First-principles data

According to optB86b-vdW, C3O6 in No. 92 has a unit cell volume of 445.7 Å³ and a number of formula units Z of 4.
At the AM05 level, CdLiCsSe2 in No. 119 shows a unit cell volume of 284.6 Å³ and a number of atoms in the cell of 10.
At the hybrid DFT (HSE06) level, LuSb2O4Cl in P4/mmm shows a unit cell volume (Z = 1) of 122.1 Å³.
At the DFT (PBEsol) level, SbY3O6 in No. 146 shows a unit cell volume (hexagonal axes) of 433.6 Å³ and a number of formula units Z of 3.
At the PET-OMAD-S (machine-learned potential) level, Al3Ga2In2P7 in No. 119 shows a unit cell volume of 606.6 Å³ and a number of formula units Z of 2.
At the r²SCAN+rVV10 level, SiSF8 in No. 1 shows a unit cell volume (10 atoms) of 133.1 Å³.
At the MACE-MPA-0 (machine-learned potential) level, InZnTi4O2 in No. 187 shows a unit cell volume of 109.9 Å³, a number of atoms in the cell of 8 and a volume per atom of 13.73 Å³.
At the PET-MAD-S 1.6 (machine-learned potential) level, SnHfGe2O8 in No. 47 shows a unit cell volume (Z = 1) of 129.6 Å³.